DFT results

Crystal & Symmetry & Method & Remark & Result \\
\hline
La2PRu & Amm2 & DFT-PBEsol & doubtful & electron-phonon resistivity at 300 K 145 μΩ cm \\
Mn4Pb3Sc4Si & I4mm & MACE-MPA-0 (machine-learned potential) & - & shear sound speed (polycrystalline) 1.870 km s⁻¹; elastic-constant Debye temperature TD 230.9 K \\